Calculated properties

crystal & symmetry & theory & result \\
\hline
rhombohedral La3Rh7Cu2 & No. 166 & r²SCAN & La 5d orbital occupancy per atom 2.2; lanthanum 5d band centre (filled states only, Fermi level at zero) -2.59 eV; La 4f orbital occupancy per atom 0.2; lanthanum 4f band centre (filled states only, Fermi level at zero) -1.76 eV; Rh 4d orbital occupancy per atom 8.3; rhodium 4d band centre (filled states only, Fermi level at zero) -2.31 eV \\
BaYB12 & Fm-3m & r²SCAN & colour parameter L* 53; CIELAB red-green coordinate a* -6; CIELAB b* -10; CIELAB chroma C* 12 \\